Simulation summary

trigonal magnesium fluorosulfate (MgS2O6F2) (space group P-3, no. 147) / r2SCAN+rVV10 / magnetization M 0.0 μB per atom
InGaZnO4 glass, O_i / HSE06 (remark: this method missed its lab check; a learned potential made the glass; only 3 of 6 sites gave a value) / standard deviation of the vertical -2 → -1 trap level above the valence band edge, taken over sites 0.14 eV
monoclinic RbAuI3 (space group C2/m, no. 12) / HSE06+SOC / Seebeck coefficient at zero doping and T = 600 K -229 μV/K / Seebeck coefficient at zero doping and T = 900 K -188 μV/K
cubic ZrPdZnIn (space group F-43m, no. 216) / r²SCAN / calculated energy band gap 0.0 eV
tetragonal ZrAg4 (space group I4/m, no. 87) / r²SCAN / occupation n_4d per Zr atom 3.3 / normalized first moment of the occupied Zr 4d projected density of states about E_F -2.60 eV / occupation n_4d per Ag atom 9.8 / normalized first moment of the occupied Ag 4d projected density of states about E_F -5.57 eV
tetragonal RbTlSe2 (space group I4/mcm, no. 140) / r2SCAN+rVV10 / electron density-of-states effective mass 0.68 m_e / conduction-band effective DOS at 300 K 1.4e+19 cm⁻³ / CB1–CB2 separation 0.98 eV / valence-band hole effective mass 1.3 m_e / hole density-of-states effective mass 3.2 m_e / effective DOS N_v (T = 300 K) 1.4e+20 cm⁻³
orthorhombic CaYAg4 (space group Cmmm, no. 65) / r²SCAN / calcium 3d density of states at the Fermi energy per eV per calcium atom 0.47 / yttrium 4d density of states at the Fermi energy per eV per yttrium atom 1.10 / silver 4d density of states at the Fermi energy per eV per silver atom 0.027
monoclinic NbS2Br2 (space group C2/m, no. 12), H_i / r2SCAN+rVV10, against HSE06's band edges / donor level below the CBM 1.70 eV / acceptor level above the VBM 1.06 eV / depth of the defect's deepest level from the nearer band edge 1.06 eV / H⁺ interstitial formation energy at the valence band edge 1.17 eV
trigonal Zn5S4Te (space group P3m1, no. 156) / PET-OMAD-S (machine-learned potential) (remark: without LO-TO splitting) / highest Γ-point phonon frequency 339 cm^-1
rhombohedral Eu3Pd2 (space group R-3, no. 148) / r²SCAN (remark: metallic, and in good metals electrons carry most of the heat) / ratio of bulk to shear moduli (K/G) 2.33 / longitudinal acoustic velocity 2.77 km/s / transverse acoustic velocity 1.45 km/s / mean acoustic wave velocity 1.62 km/s / Debye temperature T_D 160 K / κ_min 0.35 W/mK
SiYON glass (30.2 at.% Si, 10.6 at.% Y, 24.9 at.% O and 34.3 at.% N) / r2SCAN+rVV10 (remark: a learned potential made the glass) / optical dielectric constant 3.73 / relative permittivity ε_r (static) 10.5
thiospinel CuZr2S4 / r²SCAN / calculated energy band gap 0.0 eV
Si-Se-As glass (36 at.% Se and 24 at.% As, balance Si) / r²SCAN (remark: a learned potential made the glass) / DC dielectric constant 9.075
monoclinic Gd3CoNi (space group C2/m, no. 12) / r²SCAN / abs. cross section per particle volume (small sphere in water, 400–700 nm) 18 μm²/μm³ / abs. cross section per particle volume (small sphere in water, 700–1350 nm) 5.6 μm²/μm³
tetragonal Co4Ni5 (space group I4/mmm, no. 139) / r²SCAN / colour parameter L* 85 / CIELAB a* 1 / b* 1 / chroma C* 1
rhombohedral SrCaS2 (space group R-3m, no. 166) / PBEsol / volume per atom 24 A^3/atom
tetragonal ZrTiAu4 (space group P4/mmm, no. 123) / r²SCAN / colour parameter L* 76 / CIELAB a* -3 / b* 6 / chroma C* 6
rhombohedral LaNiZn2 (space group R3m, no. 160) / r²SCAN / volume per atom 20 A^3/atom
orthorhombic AgPdAuO4 (space group Imma, no. 74) / HSE06 / calculated energy band gap 1.1 eV
NiSi3P4 (space group I-42m) / GW (G0W0 from r2SCAN) / quasiparticle residue at the top of the valence band 0.73 / quasiparticle residue at the bottom of the conduction band 0.77
rhombohedral Li3Ta8Ir8Al3Sn3Ge2 (space group R3m, no. 160), (11-20) face / r²SCAN / work function Φ 3.8 eV
tetragonal TiCoNi2Ge2 (space group P4mm, no. 99) / PBEsol (remark: doubtful: the cell is unstable against strain in DFT) / G_VRH 44.34 GPa / polycrystalline Young's modulus (Hill) 122.0 GPa / elastic constant C11 202.3 GPa / elastic constant C12 131.4 GPa / elastic constant C13 136.6 GPa / elastic constant C33 284.8 GPa
rhombohedral KNaF2 (space group R-3m, no. 166) / r2SCAN shifted to the HSE06 gap / n_∞ 1.38 / ε_∞ 1.89 / index of refraction n for 589 nm light 1.38 / long-wavelength Δn 0.001 / optical birefringence at 589 nm 0.001 / Abbe number (ν_d) 100
Sc2GeS (space group R-3m) / PBEsol / volume per atom 19 A^3/atom
tetragonal La2Pd4InSi3 (space group P-4m2, no. 115) / r²SCAN / shear modulus 40.2 GPa / elastic modulus 109 GPa / negative ratio of transverse to axial strain 0.35 / density ρ 7.74 g/cc / bulk modulus (K) 120 GPa / universal elastic anisotropy index 0.60
orthorhombic Sr2AcYO4I2 (space group Amm2, no. 38) / r²SCAN / volume per atom 24 A^3/atom
trigonal CdZnTe2 (space group P3m1, no. 156), T = 300 K / r2SCAN+rVV10 / median mean free path (MFP) of heat-conducting phonons 59 nm / median v_g (heat carriers) 1.6 km/s / median phonon scattering time for heat-carrying modes 35 ps
triclinic CaZn2(AsO4)2 (space group P-1, no. 2) / r²SCAN / elastic stiffness constant C45 -2.8 GPa / elastic stiffness constant C46 -2.4 GPa / elastic stiffness constant C56 -10.8 GPa
monoclinic K2(OH)Br (space group P2_1/m, no. 11) / r²SCAN / vibrational frequency with the highest IR intensity 553 cm^-1 / intensity of the strongest IR band 204 km/mol / sum of infrared (IR) band intensities 817 km/mol / frequency of the highest polar LO mode 3763 cm^-1
orthorhombic Cs2MgSiS4 (space group Fddd, no. 70) / r2SCAN+rVV10 / average Bader volume of Cs 39.9 Å³ / average Bader volume of Mg 6.0 Å³ / average Bader volume of Si 5.7 Å³ / average Bader volume of S 38.1 Å³
cubic NaRa2O6Br (space group Fm-3m, no. 225), (001)-plane biaxial strain: -1% / LAK / calculated energy band gap 1.3 eV
cubic SrCu3Si4O12 (space group Im-3, no. 204) / PBEsol / magnetization M 0.1 μB per atom